Simulation summary

With r2SCAN+rVV10, we obtain for InYF₆ (R3̄) a unit cell volume (hexagonal axes) of 368.2 Å³, a number of formula units Z of 3 and a volume per atom of 15.34 Å³.
Calculations on In5GaN6 (P31m) with PET-MAD-S 1.6 (machine-learned potential) yield a unit cell volume (Z = 1) of 177.3 Å³.
With r2SCAN+rVV10, we obtain for PuPa₂K₂Se₆ (C2/m) a unit cell volume (Z = 2) of 713.7 Å³ and a volume per atom of 32.44 Å³.
Calculations on CaAgGaAl2 (I4mm) with SCAN+rVV10 yield a unit cell volume of 195.6 Å³ and a number of formula units Z of 2.
With AM05, we obtain for Pb2SnSSe2 (Immm) a unit cell volume (12 atoms) of 332.8 Å³ and a volume per atom of 27.73 Å³.
With HSE12s, we obtain for V₂YGe₂ (I4/mmm) a unit cell volume of 170.1 Å³ and a number of formula units Z of 2.
With r2SCAN+rVV10, we obtain for NiSbS (P213) a unit cell volume (Z = 4) of 206.3 Å³.
With HISS+SOC, we obtain for Mg₄PbSeTe₄ (I4/mmm) a unit cell volume of 534.3 Å³ and a number of formula units Z of 2.
With HSE, we obtain for open-framework Si (Si24) (Cmcm) a unit cell volume of 519.3 Å³ and a number of atoms in the cell of 24.
Calculations on NbW₄Ta₃ (Pmm2) with GGA-PBEsol yield a unit cell volume of 135.1 Å³ and a number of formula units Z of 1.
With r2SCAN+rVV10, we obtain for BiCu2SbS4 (Pmn21) a unit cell volume of 336.0 Å³, a number of formula units Z of 2 and a volume per atom of 21.00 Å³.
With revPBE+D3, we obtain for In₃PSb₂ (Imm2) a unit cell volume (12 atoms) of 388.6 Å³ and a volume per atom of 32.38 Å³.
With SevenNet-l3i5 (machine-learned potential), we obtain for ZnCs₂Cl₄F (P4/mmm) a unit cell volume of 258.8 Å³ and a number of atoms in the cell of 8.
Calculations on MoWGe₄ (C2/m) with HSE03 yield a unit cell volume of 179.3 Å³ and a number of formula units Z of 2.
With GGA-PBEsol, we obtain for PtFeCa₄O₈ (Cmmm) a unit cell volume of 341.1 Å³ and a number of formula units Z of 2.
With r2SCAN+U+rVV10, we obtain for V2O4F (C2/m) a unit cell volume (28 atoms) of 360.9 Å³.